Calculated properties

r2SCAN+rVV10 run on R-3m B(10-11) on Cmc21 Si2N2O(010) finished: work of separation = 4.24 J/m², shortest distance across = 1.46 Å
GGA-PBEsol run on Cu2HgSnS4 (I-42m), +1% uniaxial strain along [110] finished: volume = 21 Å³ per atom
r2SCAN+U run on Ge2V2O7 (C2/c), at 600 K finished: frequency below which heat is carried (50%) = 48 cm-1, frequency below which heat is carried (90%) = 228 cm-1
r²SCAN run on hexagonal TmCuAl (#189) finished: mean Bader charge (Tm) = 1.48 e, mean Bader charge (Cu) = -1.89 e, mean Bader charge (Al) = 0.41 e